Simulation summary

WTe2 on PtSSe was studied in r2SCAN+rVV10, where its interface binding energy equals 15.9 meV/Å², its interlayer spacing equals 3.69 Å and its interface dipole potential step equals -0.119 eV.
Within r2SCAN0, Co2Al5 [P63/mmc, No. 194] is found to have a Co spin moment of 0.54 Bohr magnetons.
Within r2SCAN+rVV10, BaZnMnTe3 [Cmcm, No. 63] is found to have an elastic constant C44 of 9.1 GPa, an elastic constant C55 of 22.3 GPa and an elastic constant C66 of 25.5 GPa.
SrSbO3 [P21/c, No. 14] was studied in r²SCAN, where its bulk modulus equals 139 GPa.
SrAl3 [Pmmn, No. 59] was studied in r²SCAN, where its N(EF) equals 0.34 per eV per atom.
Within r2SCAN+rVV10, glassy SnO2-In2O3-Al2O3 (20.8 mol% In2O3 and 13.4 mol% Al2O3, balance SnO2) (remark: a learned potential made the glass) is found to have a minimum thermal conductivity κ_min at 300 K from the Cahill model of 0.99 W m-1 K-1, a high-temperature minimum thermal conductivity (Cahill model) of 1.1 W m-1 K-1, a longitudinal elastic wave speed of 5.44 km s⁻¹ and a vT of 2.75 km s⁻¹.
Ti2PtPd3 [Pmm2] was studied in PET-OMAD-S (machine-learned potential) (remark: without LO-TO splitting), where its top zone-centre optical mode equals 237 cm^-1.
C2H5FeN2O2S [P21/c, No. 14] was studied in r2SCAN+rVV10, where its ΔE to next VB (same spin) equals 0.00 eV.